Simulation summary

Calculations on anti-Ruddlesden-Popper Sr4P2O (I4/mmm) with r2SCAN+rVV10 yield a unit-cell volume (14 atoms) of 364.8 Å³ and a volume per atom of 26.06 Å³.
Calculations on monoclinic Ga2B2AsBi3 (C2, No. 5) with r2SCAN+SOC yield a unit-cell volume of 377.7 Å³ and a number of atoms in the cell of 16.
Calculations on BaSrTiRuO6 (F-43m) with DFT (PBEsol) yield a unit-cell volume (Z = 4) of 486.9 Å³.
Calculations on tetragonal U2Ru5PdC2 (P4/mmm, No. 123) with r2SCAN+rVV10 yield a unit-cell volume (10 atoms) of 144.6 Å³.